crystal & space group & case & functional & result \\
\hline
Sc12Co6Te & Im-3, No. 204 & - & r²SCAN & Sc 3d PDOS at EF (states/eV/Sc atom) 0.49; Co 3d PDOS at EF (states/eV/Co atom) 0.51; Te 5s PDOS at EF (states/eV/Te atom) 0.012; Te 5p PDOS at EF (states/eV/Te atom) 0.070 \\
VCu2Zn & P4/mmm, No. 123 & - & PET-OMat, harmonic, on a structure that the potential relaxed and DFT didn't & lowest Γ-point optical phonon frequency from a machine-learned potential (negative if imaginary) 24 cm-1; highest zone-centre mode wavenumber from an ML force field neglecting LO/TO splitting 281 cm-1; minimum phonon frequency over cell-doubling q-points with a machine-learned interatomic potential (negative values denote imaginary frequencies) 12 cm-1; largest imaginary phonon frequency from a machine-learning potential (given as negative, 0 if none) 0 cm-1; MLIP maximum phonon frequency 290 cm-1; MLIP-predicted mean phonon wavenumber 167 cm-1 \\
Sr3SbAs2 & P-62m & - & r²SCAN+rVV10 & average volume per atom 32.8 Å³/atom \\
CoPd2 & Immm, No. 71 & ε_biax = +2.25% in the (001) plane & GGA-PBEsol & maximum first-shell Co–neighbour separation r_max 2.740 angstrom; out-of-plane strain normal to (001) -1.884 % \\
wurtzite-derived Zn2PN3 & - & - & r²SCAN & αV/3 at 300 K 5.1 10⁻⁶/K; average linear CTE (300–1000 K) 6.7 10⁻⁶/K; αL (full QHA, 300 K) 5.2 10⁻⁶/K; mode-averaged Grüneisen parameter ⟨γ⟩ at T = 300 K 1.10; thermal pressure slope αV·KT at 300 K 2.9 MPa/K; zero-point lattice expansion ΔV/V 0.78 % of volume \\
Ca2Pt9Al16 & Immm, No. 71 & - & r²SCAN & average volume per atom 16.7 Å³/atom \\
Sc2PtSi2 & Immm & - & r²SCAN & EFG Vzz (Sc) -0.42 ×10²¹ V/m²; quadrupole asymmetry parameter for scandium 0.95; Sc quadrupolar coupling constant CQ (absolute value) 2.21 MHz; highest ν_NQR(Sc) 0.429 MHz; EFG Vzz (Si) 2.45 ×10²¹ V/m² \\
SrCa2Se3 & P-3m1 & - & r²SCAN+rVV10 & E_f -2.34 eV atom⁻¹ \\